Calculated properties

Mg4Ag4Zn7Ga (C2/m), close pair by DFT (PBEsol) (remark: doubtful) => pair association energy (negative favors association) 0.012 eV
Fe11Ni2Co2Pt (P4/mmm), middle pair by EAM (force field) => pair association energy (negative favors association) 0.010 eV
Mg7CoGe6O21 (R-3), middle pair by DFT (PBEsol) (remark: doubtful) => pair association energy (negative favors association) -0.079 eV
Fr6Ga8Sn (Cm), close pair by PET-MAD-S 1.6+D3(BJ) (machine-learned potential) => pair association energy (negative favors association) 0.083 eV